DFT results

## monoclinic Cs2SiSeS2 in C2/m
r2SCAN+rVV10 results
conduction-band effective mass: 1.40 m₀

## monoclinic Cu2NiF8 in P2/c
r2SCAN+U results
calculated density: 4.75 g/cm3
ΔE vs. competing phases: 24 meV atom⁻¹

## hexagonal KNbS2 in P6_3/mmc, O_S defect, at the allowed chemical potentials that minimize its formation energy
r2SCAN with HSE06 band edges results
defect formation energy ΔH_D,q (q = 0, E_F = E_V): 1.16 eV

## ThRu2P2 in Pnma
r²SCAN results
mean Bader charge on thorium atoms: 1.84 e
mean Bader charge on ruthenium atoms: -0.31 e
mean Bader charge on phosphorus atoms: -0.61 e

## orthorhombic K2BePo2 in Ibam
r2SCAN+rVV10 results
abs(C_Q) for Be: 0.033 MHz
highest Be NQR frequency: 0.018 MHz
electric field gradient (EFG) V_zz at polonium nuclei: -39.9 ×10²¹ V/m²
(V_xx − V_yy)/V_zz at the Po site: 0.13

## TaCoNi2 in I4/mmm
r²SCAN results
absolute local spin moment on Co including SOC: 1.27 μB

## orthorhombic SmScO3 in Pnma, temp. 300 K
r²SCAN results
lattice thermal conductivity κ_L in the a direction: 4.4 W/m·K
κ_ph ∥ b: 4.3 W/m·K
c-axis phonon thermal conductivity k_ph: 4.9 W/m·K

## cubic WFeCo2 in Fm-3m
r²SCAN results
plasma frequency ω_p: 4.34 eV
root-mean-square Fermi velocity: 3.99 ×10⁵ m/s
ρλ: 10.7 ×10⁻¹⁶ Ω m²
spin polarization of the current: -24 %